When monoclinic IrV2O5 (#6) is calculated with r2SCAN+U, the cell volume (64 atoms) is 665.6 Å³.